Simulation summary

At the r2SCAN shifted to the HSE06 gap level, Zn2InSbO6 (space group R3) shows an ordinary refractive index at 589 nm of 2.03 and a nc(589 nm) of 2.00.
At the r2SCAN shifted to the HSE06 gap level, ScBe2KF8 (space group No. 12) shows a n (E ∥ b, λ = 589 nm) of 1.36, a refractive index at 589 nm in a direction 20° from the a axis of 1.37 and a refractive index at 589 nm at 24° to the c axis of 1.37.
At the r2SCAN+rVV10 shifted to the HSE06 gap level, C18H9Cl2N3O3 (space group No. 2) shows a refractive index n at 46° from [010] (λ = 589 nm) of 1.63, a refractive index at 589 nm at 21° to the c axis of 1.83 and a refractive index at 589 nm in a direction 46° from the a axis of 2.03.
At the r2SCAN+rVV10 shifted to the HSE06 gap level, Sn3In2Br8 (space group No. 12) shows a n (E ∥ b, λ = 589 nm) of 2.47, a refractive index at 589 nm in a direction 33° from the a axis of 2.62 and a refractive index at 589 nm at 33° to the c axis of 2.72.
At the r2SCAN+rVV10 shifted to the HSE06 gap level, C2H7AgN6O (space group P21/c) shows a refractive index at 589 nm at 12° to the c axis of 1.64, a n (E ∥ b, λ = 589 nm) of 1.85 and a refractive index at 589 nm in a direction 27° from the a axis of 1.88.
At the r2SCAN+U shifted to the HSE06 gap level, Ni2O(BO3) (space group Pnma) shows a refractive index along the a axis at 589 nm of 2.56, a n (E ∥ b, λ = 589 nm) of 2.18 and a nc(589 nm) of 2.10.
According to r2SCAN shifted to the HSE06 gap, Cm(OH)2F (space group P21/m) has a refractive index at 589 nm in a direction 7° from the a axis of 1.75, a refractive index at 589 nm nearly normal to the ab plane of 1.75 and a refractive index n at 3° from [010] (λ = 589 nm) of 1.76.
At the r2SCAN shifted to the HSE06 gap level, OsHgCa2O6 (space group No. 146) shows an ordinary refractive index at 589 nm of 1.83 and a nc(589 nm) of 2.10.
According to r2SCAN+rVV10 shifted to the HSE06 gap, SrBiSe3 (space group C2/m) has a refractive index n at 589 nm for polarisation normal to (100) of 3.78, a n (E ∥ b, λ = 589 nm) of 4.97 and a nc(589 nm) of 4.50.
At the r2SCAN shifted to the HSE06 gap level, AuGdBaS3 (space group No. 63) shows a refractive index along the a axis at 589 nm of 2.76, a n (E ∥ b, λ = 589 nm) of 2.67 and a nc(589 nm) of 2.77.
According to r2SCAN+rVV10 shifted to the HSE06 gap, Cs3PrY2Se6 (space group C2/m) has a refractive index n for 589 nm light polarised normal to (001) of 2.35, a n (E ∥ b, λ = 589 nm) of 2.45 and a refractive index along the a axis at 589 nm of 2.45.
At the r2SCAN+rVV10 shifted to the HSE06 gap level, Sb3SeBr7 (space group P3m1) shows an ordinary refractive index at 589 nm of 2.93 and a nc(589 nm) of 2.78.
At the r2SCAN+U shifted to the HSE06 gap level, MgFe2SnO6 (space group R3) shows an ordinary refractive index at 589 nm of 2.19 and a nc(589 nm) of 2.13.
According to r2SCAN+rVV10 shifted to the HSE06 gap, C8H14ClGaN6S2 (space group No. 2) has a refractive index at 589 nm at 39° to the c axis of 1.67, a refractive index n at 26° from [010] (λ = 589 nm) of 2.07 and a refractive index at 589 nm in a direction 40° from the a axis of 2.95.
According to r2SCAN shifted to the HSE06 gap, MgSr2N2 (space group No. 72) has a refractive index along the a axis at 589 nm of 2.53, a n (E ∥ b, λ = 589 nm) of 2.43 and a nc(589 nm) of 2.73.
According to r2SCAN+rVV10 shifted to the HSE06 gap, PuHg2CsCl8 (space group No. 2) has a refractive index at 589 nm in a direction 26° from the a axis of 1.75, a refractive index n at 35° from [010] (λ = 589 nm) of 1.82 and a refractive index at 589 nm at 17° to the c axis of 1.91.
According to r2SCAN shifted to the HSE06 gap + SOC, TlAgAt2 (space group No. 140) has an ordinary refractive index at 589 nm of 3.48 and a nc(589 nm) of 3.59.
According to r2SCAN shifted to the HSE06 gap, SrBPO5 (space group P3121) has an ordinary refractive index at 589 nm of 1.64 and a nc(589 nm) of 1.66.
At the r2SCAN shifted to the HSE06 gap level, Ac2HgO4 (space group C2/m) shows a n (E ∥ b, λ = 589 nm) of 1.99, a refractive index at 589 nm in a direction 58° from the a axis of 1.99 and a refractive index at 589 nm at 29° to the c axis of 2.14.
According to r2SCAN shifted to the HSE06 gap, ZrYbRbF7 (space group No. 63) has a refractive index along the a axis at 589 nm of 1.81, a n (E ∥ b, λ = 589 nm) of 2.43 and a nc(589 nm) of 2.32.
At the r2SCAN+U shifted to the HSE06 gap level, FeCuO3 (space group No. 148) shows an ordinary refractive index at 589 nm of 4.00 and a nc(589 nm) of 4.31.
According to r2SCAN shifted to the HSE06 gap, Ag3KRb4F12 (space group No. 139) has an ordinary refractive index at 589 nm of 1.21 and a nc(589 nm) of 1.40.
At the r2SCAN shifted to the HSE06 gap level, Ba2Cu(PO4)2 (space group C2/m) shows a refractive index at 589 nm at 11° to the c axis of 1.61, a refractive index at 589 nm in a direction 27° from the a axis of 1.66 and a n (E ∥ b, λ = 589 nm) of 1.69.
According to r2SCAN+rVV10 shifted to the HSE06 gap, MgGeO3 (magnesium metagermanate) (space group No. 11) has a refractive index at 589 nm at 17° to the c axis of 1.70, a refractive index at 589 nm in a direction 26° from the a axis of 1.71 and a n (E ∥ b, λ = 589 nm) of 1.73. Experimentally, MgGeO3 (phase not stated) has a refractive index of 1.755 (at 589 nm, middle principal value).